DFT results

monoclinic Al$_5$P$_3$As$_2$ (Cm, No. 8)
functional: DFT-LDA
heat of formation: -0.58 eV/atom